DFT results

La2ScPt3Si4 (P-4m2)
functional: DFT (r2SCAN)
unit-cell volume: 192.2 Å³
number of formula units Z: 1

SOBr2 (P2_1/m, #11)
functional: r2SCAN+D3(BJ)
unit cell volume (Z = 2): 212.5 Å³

BaMg2BiAs (C2/m)
functional: PET-OMAD-S (machine-learned potential)
volume of the unit cell: 596.0 Å³
number of formula units Z: 4
volume per atom: 29.80 Å³

BaAu2 (Cmmm, #65)
functional: DFT (r2SCAN)
cell volume (Z = 2): 170.3 Å³

KNdRu4As4 (C2/m, #12)
functional: DFT (r2SCAN)
conventional cell volume (20 atoms): 385.0 Å³

antifluorite K2Te
functional: DFT (r2SCAN)
unit cell volume (Z = 4): 547.8 Å³

Si2GeC (P-4m2, #115)
functional: SCAN
volume of the conventional unit cell: 59.99 Å³
number of atoms in the cell: 4

Au2Ag3Zn3 (P4mm)
functional: DFT (LDA)
unit cell volume (8 atoms): 119.6 Å³
volume per atom: 14.95 Å³